Calculated properties

Crystal  Space group  Theory  Result
BaPt2BiSb  P21/m  r2SCAN+rVV10  volume of the conventional unit cell (10 atoms) 248.5 Å³; volume per atom 24.85 Å³
NiCrTe4  P2/m  r2SCAN+rVV10  conventional cell volume (6 atoms) 147.3 Å³
SrCu(PO4)F  P2_12_12_1  r2SCAN+U  cell volume V 384.6 Å³; number of formula units Z 4
TaNiSi  P-62m  r2SCAN meta-GGA  cell volume 120.0 Å³; number of atoms in the cell 9; volume per atom 13.33 Å³
Zn2SnSiAs4  I-4  r2SCAN meta-GGA  volume of the conventional unit cell 373.2 Å³; number of formula units Z 2
NaCl-type SrO  -  r2SCAN meta-GGA  cell volume (8 atoms) 137.4 Å³; volume per atom 17.17 Å³
ScGe2TaO6  Pmm2  SevenNet-0 (machine-learned potential)  volume of the conventional unit cell 136.9 Å³; number of atoms in the cell 10
BaZr4S8  R-3m  r2SCAN meta-GGA  conventional cell volume (hexagonal axes, Z = 3) 1058 Å³
Ta4C3O  Pm-3m  GGA-PBEsol  conventional cell volume (8 atoms) 87.26 Å³
HfSn3SSe7  P3m1  vdW-DF2  unit-cell volume (Z = 1) 347.5 Å³
Ag2HgSnS4  I-42m  HSE06 hybrid DFT  cell volume 398.6 Å³; number of atoms in the cell 16
YSc4InN6  P2/m  r2SCAN meta-GGA  unit cell volume 146.4 Å³; number of atoms in the cell 12
Ga4BNP4  Cm  HSE06 hybrid DFT  cell volume 329.0 Å³; number of formula units Z 2
CuS  Fm-3m  r2SCAN meta-GGA  cell volume 114.7 Å³; number of atoms in the cell 8
Cd2ZrCl5  I4/m  r2SCAN+D4  unit cell volume (Z = 2) 472.5 Å³
LiNi2FeO4  P4/mmm  r2SCAN meta-GGA  volume of the conventional unit cell 69.76 Å³; number of atoms in the cell 8